Ga₄Zn₃Ag₄ (Pmmm, #47) / r2SCAN / formation enthalpy 0.04 eV/atom
IrPd₆Fe (P4/mmm, #123) / MACE-MPA-0 (machine-learned potential) / formation enthalpy 0.03 eV/atom
Bi₃SbO₄F₄ (Cm, #8) / HSE06+D3(BJ) / formation enthalpy -1.81 eV/atom
Ti₅Se₄ (I4/m, #87) / PET-OMAD-S (machine-learned potential) / formation enthalpy -1.15 eV/atom
Zr₈C₃N₄ (C2/m, #12) / r2SCAN / formation enthalpy -1.49 eV/atom
VMoIr6 (P-6m2) / r²SCAN+SOC / formation enthalpy -0.45 eV/atom
Hg₃BeTe₄ (I4̄2m, #121) / LDA / formation enthalpy -0.18 eV/atom
Tm₂DyNa₃Te₆ (C2/m, #12) / r²SCAN+rVV10 / formation enthalpy -1.55 eV/atom
NpAlNaO₅ (C2/c, #15) / r2SCAN / formation enthalpy -2.91 eV/atom
V₁.₅Nb₁.₅B₂ (P4/mbm, #127), chemically disordered alloy / r2SCAN / formation enthalpy -0.68 eV/atom
Fe4Co8InGa3 (Pm-3m) / OFR2 (remark: doubtful: it includes the strain energy of another functional's geometry) / formation enthalpy -0.18 eV/atom
Hf₃SiO₈ (Immm, #71) / HSE06 (remark: doubtful: it includes the strain energy of another functional's geometry) / formation enthalpy -3.38 eV/atom
Ni₁₃Ti₃ (P6̄m2, #187) / r2SCAN / formation enthalpy -0.31 eV/atom
Fe₄CaO₆ (Cmcm, #63) / r²SCAN+rVV10 / formation enthalpy -1.92 eV/atom
Ag₂IrLiH₆ (P3̄m1, #164) / r2SCAN / formation enthalpy -0.11 eV/atom
CsCa4As3 (P4/mmm) / SCAN+rVV10 / formation enthalpy -1.07 eV/atom
RuCoMg₂La₆ (Fm3̄m, #225) / r2SCAN / formation enthalpy -0.12 eV/atom
Re₂ScO₆ (P2₁/c, #14) / r2SCAN / formation enthalpy -2.28 eV/atom
Pd2AgAs (Fm-3m) / PBEsol / formation enthalpy -0.16 eV/atom
double perovskite WZnBa₂O₆ / r²SCAN, corrected for spin-orbit coupling / formation enthalpy -2.70 eV/atom
Sn2Pt2S7Te (Cm) / LDA (remark: doubtful: it includes the strain energy of another functional's geometry) / formation enthalpy -0.48 eV/atom
EuMnO3 (Pnma) / r²SCANh / formation enthalpy -2.69 eV/atom
HfMnIr2 (P4/mmm) / r2SCAN / formation enthalpy -0.84 eV/atom
ZrP₂S₆ (P4₂/m, #84) / r2SCAN / formation enthalpy -0.80 eV/atom